Calculated properties

* Ge2Si13C [Cm, No. 8], neutral v_{Si} (site 10 of 13), 32-atom supercell: DFT (PBEsol) (remark: doubtful: a label or description may not fit the structure that was computed) average outward displacement of the defect's nearest neighbors -0.565 Å